Q: What does rev-vdW-DF2 give for KCdTl (P4/nmm)?
A: The volume of the conventional unit cell is 205.9 Å³, the number of formula units Z is 2 and the volume per atom is 34.32 Å³.

Q: What does r²SCAN+rVV10 give for Cd1 Cs2 Se8 Sn3 (P2_12_12_1, No. 19)?
A: The volume of the conventional unit cell (56 atoms) is 1872 Å³.

Q: What does rVV10 give for Pb2TeCl2 (R-3m)?
A: The volume of the conventional unit cell (hexagonal axes) is 487.9 Å³ and the number of atoms in the cell is 15.

Q: What does r²SCAN+rVV10 give for La1 Te3 Zr1 (C2/m, No. 12)?
A: The volume of the conventional unit cell is 622.2 Å³ and the number of atoms in the cell is 20.

Q: What does r²SCAN-L give for N4 Ru1 Ti2 W1 (P-6m2, No. 187)?
A: The volume of the conventional unit cell (8 atoms) is 80.56 Å³.

Q: What does r2SCAN give for As2 K2 Pd5 Y1 (I4/mmm, No. 139)?
A: The volume of the conventional unit cell is 426.4 Å³ and the number of formula units Z is 2.

Task: estimate the r²SCAN+rVV10 result for C10H15N3O4 (Pc).
Answer: volume of the conventional unit cell (Z = 2) 554.9 Å³ and volume per atom 8.670 Å³

Q: What does r²SCAN+rVV10 give for Ca1 O6 Sc2 Zr1 (R-3, No. 148)?
A: The volume of the conventional unit cell (hexagonal axes) is 417.6 Å³ and the number of formula units Z is 3.